## Rb$_{2}$Pa$_{2}$PuSe$_{6}$ (#12)
r²SCAN+rVV10 results
mean Bader basin volume (Rb): 29.6 Å³
mean Bader basin volume (Pa): 22.0 Å³
mean Bader basin volume (Pu): 22.8 Å³
mean Bader basin volume (Se): 38.9 Å³

## Ti$_{2}$Cu (#139)
DFT (r2SCAN) results
mean Bader basin volume (Ti): 13.1 Å³
mean Bader basin volume (Cu): 18.1 Å³

## C$_{8}$H$_{18}$BrNO$_{2}$SZn (#2)
r²SCAN+rVV10 results
mean Bader basin volume (Br): 41.4 Å³

## Ca2MnWO6 (R3)
r²SCAN+U results
mean Bader basin volume (Ca): 11.9 Å³
mean Bader basin volume (Mn): 9.7 Å³
mean Bader basin volume (W): 8.5 Å³
mean Bader basin volume (O): 13.6 Å³

## Na$_{3}$LiNp$_{2}$S$_{6}$ (#12)
DFT (r2SCAN) results
mean Bader basin volume (Na): 9.4 Å³
mean Bader basin volume (Li): 4.2 Å³
mean Bader basin volume (Np): 18.9 Å³
mean Bader basin volume (S): 33.2 Å³

## Ru$_{2}$Si (#8)
DFT (r2SCAN) results
mean Bader basin volume (Ru): 14.7 Å³
mean Bader basin volume (Si): 10.3 Å³

## FeGa$_{2}$TeO$_{8}$ (#65)
r²SCAN+U results
mean Bader basin volume (Fe): 7.2 Å³
mean Bader basin volume (Ga): 6.9 Å³
mean Bader basin volume (Te): 8.3 Å³
mean Bader basin volume (O): 11.8 Å³

## K4Au8Ga (C2/m)
DFT (r2SCAN) results
mean Bader basin volume (K): 20.9 Å³
mean Bader basin volume (Au): 28.3 Å³
mean Bader basin volume (Ga): 17.1 Å³

## Al$_{2}$Te$_{5}$ (#87)
r²SCAN+rVV10 results
mean Bader basin volume (Al): 8.3 Å³
mean Bader basin volume (Te): 41.2 Å³

## LaCu$_{6}$Zn$_{6}$ (#71)
DFT (r2SCAN) results
mean Bader basin volume (La): 20.5 Å³
mean Bader basin volume (Cu): 13.7 Å³
mean Bader basin volume (Zn): 14.3 Å³

## Mn$_{3}$Te$_{2}$Se$_{2}$ (#12)
DFT (r2SCAN) results
mean Bader basin volume (Mn): 12.4 Å³
mean Bader basin volume (Te): 33.7 Å³
mean Bader basin volume (Se): 29.3 Å³

## BaInGaF$_{6}$ (#156)
DFT (r2SCAN) results
mean Bader basin volume (Ba): 23.5 Å³
mean Bader basin volume (In): 23.2 Å³
mean Bader basin volume (Ga): 6.5 Å³
mean Bader basin volume (F): 13.5 Å³

## La$_{6}$BiSe$_{5}$ (#12)
r²SCAN+rVV10 results
mean Bader basin volume (La): 23.9 Å³
mean Bader basin volume (Bi): 43.0 Å³
mean Bader basin volume (Se): 33.4 Å³

## In$_{5}$Sn$_{4}$Bi (#123)
DFT (r2SCAN) results
mean Bader basin volume (In): 25.3 Å³
mean Bader basin volume (Sn): 28.5 Å³
mean Bader basin volume (Bi): 32.3 Å³

## CaNiSn$_{4}$ (#63)
DFT (r2SCAN) results
mean Bader basin volume (Ca): 14.9 Å³
mean Bader basin volume (Ni): 15.9 Å³
mean Bader basin volume (Sn): 28.2 Å³

## Na3AuS2 (R-3c)
DFT (r2SCAN) results
mean Bader basin volume (Na): 9.8 Å³
mean Bader basin volume (Au): 33.9 Å³
mean Bader basin volume (S): 37.7 Å³